Compound; Symmetry; System; Method; Remark; Result; measured
C14H16CuF6N8O6S2; P-1; -; r2SCAN+rVV10; -; "convex hull distance ΔE_hull 304 meV atom⁻¹; E_coh 4.58 eV per atom; mass density 1.93 g/cm3"; -
Cr(110) on SrMoO4(001) (scheelite structure); -; -; r2SCAN+rVV10; -; separation between the metal and substrate slabs 1.39 Å; -
a-Ge0.34Te0.45Se0.21; -; -; r2SCAN+rVV10; a learned potential made the glass; "harmonic specific heat at 100 K 0.192 J g⁻¹ K⁻¹; harmonic specific heat at 150 K 0.220 J g⁻¹ K⁻¹; harmonic specific heat at 200 K 0.233 J g⁻¹ K⁻¹; harmonic specific heat at 250 K 0.239 J g⁻¹ K⁻¹; harmonic specific heat at room temperature 0.243 J g⁻¹ K⁻¹; harmonic specific heat at 400 K 0.247 J g⁻¹ K⁻¹"; -
Cr3KCs2H12; Pmna; -; DFT (r2SCAN); the magnetic order is undecided; magnetic moment per atom 0.2 μB/atom; -
Au2CaSiSTe3; Cm; -; DD-PBE0; -; calculated smallest valence-to-conduction band gap at the same k-point 1.168 eV; -
Na2Y2O(BO3)2; P21/c; at 300 K; DFT (r2SCAN); -; "phonon frequency below which 50% of the heat is carried 51 1/cm; phonon frequency below which 90% of the heat is carried 227 1/cm"; -
NpInHgI6; P312; -; r2SCAN+U; -; site-resolved magnetic moment (Np) 3.86 μB; -
Zn6PdCa2; P-3m1; -; DFT (r2SCAN); -; "absorption cross section per unit volume of a small sphere in water from 400 to 700 nm 20 μm²/μm³; absorption cross section per unit volume of a small sphere in water from 700 to 1350 nm 3.0 μm²/μm³"; -
Hg4AgF10; C2/m; -; hybrid DFT (HSE06); -; "magnitude of the largest Ag magnetic moment within atomic spheres 0.61 μB; magnitude of the largest F magnetic moment within atomic spheres 0.11 μB"; -
MgHfPt2Bi2; I-42d; -; DFT (r2SCAN); -; calculated band-gap energy (incl. SOC) 0.00 eV; -
Be2SnGeAs4; I-4; -; DFT (r2SCAN); doubtful; m_e* 0.32 m0; -
HoPt; Pnma; -; DFT (r2SCAN); -; formation energy -1.4 eV per atom; formation enthalpy = -243.5 kJ/mol (298 K, high temperature calorimetry)
ScY2Na3Se6; C2/m; -; r2SCAN+rVV10; -; "mean vibrational wavenumber of the Na sublattice 151 1/cm; mean vibrational wavenumber of the Y sublattice 145 1/cm; mean vibrational wavenumber of the Sc sublattice 190 1/cm; mean vibrational wavenumber of the Se sublattice 136 1/cm"; -
HfO2; Pca21; Si on Hf's site next to a vacancy of Hf; DFT (r2SCAN); "the host may rearrange around Si_Hf–v_Hf(-2); Si_Hf–v_Hf(-4) may not be converged"; E(-4/-2) - E_VBM 1.05 eV; -
ZnNiLa; C2/m; -; DFT (r2SCAN); metallic, and in good metals electrons carry most of the heat; "Pugh's ratio B/G 2.45; compressional wave velocity 3.62 km/s; transverse sound velocity 1.86 km/s; average speed of sound 2.09 km/s; Debye temperature 227 K; κ_ph,min 0.55 W/m-K"; -
P63/mcm Ti5Si3(0001) on C2/c MgGeO3(11-1); -; -; r2SCAN+rVV10 with HSE06 band edges; this method failed a lab check: a barrier's change between two metals on one substrate; "n-type SBH 0.828 eV; p-type SBH 3.76 eV"; -
ordered Mg0.5Cd0.5Te; Amm2; -; r2SCAN+rVV10; -; "electron effective mass m_e* along the a direction 0.16 m0; m_e*[010] 0.20 m0; electron effective mass along [001] 0.24 m0"; -
C5H11ClN4O; P2_1; -; r2SCAN+rVV10; -; "C 2p electron count per atom (filled states) 2.8; barycentre of the filled part of the C 2p band referenced to the valence band edge E_v -4.86 eV; H 1s electron count per atom (filled states) 0.6; barycentre of the filled part of the H 1s band referenced to the valence band edge E_v -5.25 eV; O 2p electron count per atom (filled states) 4.8; barycentre of the filled part of the O 2p band referenced to the valence band edge E_v -3.04 eV"; -
junction between Al0.8125Ga0.1875As0.875P0.125 and In0.3125Al0.6875As0.3125P0.6875, coherently strained to (001)-oriented GaAs; -; -; HSE06 with spin–orbit coupling; -; "valence-band edge of the first layer above that of the second layer 0.187 eV; calculated band gap of the first layer 1.968 eV; calculated band gap of the second layer 2.042 eV"; -
KAg2(CO3)2; P-1; -; DFT (r2SCAN); -; "shortest C–O distance 1.27 Å; shortest Ag–O distance 2.14 Å; shortest K–O distance 2.65 Å"; -
Mo3U2Si4; P2_1/c; (001) slab, outermost layer a half layer of Mo, subsurface U; DFT (r2SCAN); -; directionally averaged tensile surface stress 2.3 N/m; -
hexagonal BaAl2O4; P63; -; DFT (r2SCAN); signs depend on the cell's orientation; "electronic EO coefficient r41^el 0.00 pm/V; electronic EO coefficient r51^el 0.00 pm/V; electronic EO coefficient r13^el 0.00 pm/V; electronic EO coefficient r33^el 0.01 pm/V"; -
AlGa2Te3; C2/m; -; DD-r2SCANH with spin-orbit coupling; -; calculated band-gap energy 2.2 eV; -
Y2Mo2Ge2C; C2/m; -; DFT (r2SCAN); -; "Re ε_r at 633 nm wavelength 8.8; optical dielectric constant (imaginary part, 633 nm) 19"; -
NiPdV2O8; P-3m1; -; r2SCAN+U; -; "shortest V–O distance 1.58 Å; shortest Pd–O distance 1.98 Å; shortest Ni–O distance 2.08 Å"; -
OsPuB4; Pbam; -; DFT (r2SCAN); -; unsigned on-site spin magnetic moment (Pu, w/ SOC) 4.05 μB; -
Pu2URb3Se6; C2/m; -; r2SCAN+rVV10; -; "convex hull distance ΔE_hull 0.0 meV atom⁻¹; E_coh 4.44 eV per atom; mass density 6.33 g/cm3; formation energy E_f calculated with spin–orbit coupling (SOC) -1.739 eV per atom"; -
Ba2As2TeO9; P-1; -; DFT (r2SCAN); -; m_e* 2.10 m0; -
monoclinic GaTlSe2; -; on the r2SCAN+rVV10 structure; evGW0; -; calculated band-gap energy 2.4 eV; band gap = 1.95 eV (monoclinic, indirect)
Rb3Tl2PaS6; C2/m; -; hybrid DFT (HSE06); -; calculated band-gap energy (incl. SOC) 0.00 eV; -
α-NiS; P6_3/mmc; -; vdW-DF2; -; "unit-cell edge length a 3.589 Å; cell length c 5.541 Å"; a = 9.616 Å (hexagonal)
IrRuNbMg; F-43m; -; TPSS; -; V/N 15 Å3/atom; -